Calculated properties

PBEsol predicts that CdZn3Hg2S5Se in Cm (remark: without LO-TO splitting) has a highest-frequency Γ mode without LO–TO splitting of 317 1/cm.
PET-OMAD-S+D3(BJ) (machine-learned potential) predicts that tetragonal LaTeO in I4/mmm (remark: without LO-TO splitting) has a highest-frequency Γ mode without LO–TO splitting of 385 1/cm.
r²SCAN gives rhombohedral CdZn3SnO6 in R3m (remark: without LO-TO splitting) a highest-frequency Γ mode without LO–TO splitting of 619 1/cm.
PBEsol gives cubic K2TiNbO6 in Fm-3m (remark: without LO-TO splitting) a highest-frequency Γ mode without LO–TO splitting of 825 1/cm.
PET-MAD-S 1.6 (machine-learned potential) gives orthorhombic Ca2BiSb2 in Immm (-2.4% equibiaxial strain in (100)) (remark: without LO-TO splitting) a highest-frequency Γ mode without LO–TO splitting of 187 1/cm.
PBEsol predicts that rhombohedral Bi2MnTe4 in R-3m (remark: without LO-TO splitting) has a highest-frequency Γ mode without LO–TO splitting of 149 1/cm.
SevenNet-0 (machine-learned potential) gives monoclinic Ta6O in C2/m (biaxially strained by +2.4% in the (001) plane, cell otherwise fixed) (remark: without LO-TO splitting) a highest-frequency Γ mode without LO–TO splitting of 418 1/cm.
r²SCAN predicts that CuTaO3 in C2/m (remark: without LO-TO splitting) has a highest-frequency Γ mode without LO–TO splitting of 924 1/cm.
r²SCAN predicts that hexagonal Ba2InAlO5 in P6_3/mmc (remark: has imaginary modes; without LO-TO splitting) has a highest-frequency Γ mode without LO–TO splitting of 1034 1/cm.
PBEsol predicts that orthorhombic CdHg2S2Se in Cmc2_1 (remark: without LO-TO splitting) has a highest-frequency Γ mode without LO–TO splitting of 281 1/cm.
PBEsol predicts that tetragonal CaTaGe in P4/nmm (remark: without LO-TO splitting) has a highest-frequency Γ mode without LO–TO splitting of 223 1/cm.
PBEsol predicts that Al4PAs3 in Amm2 (remark: without LO-TO splitting) has a highest-frequency Γ mode without LO–TO splitting of 400 1/cm.